First-principles data

At the r2SCAN level, NdNiP (P6$_3$/mmc) shows a resistivity at 300 K (a) of 38 μΩ cm and a resistivity at 300 K (c) of 110 μΩ cm.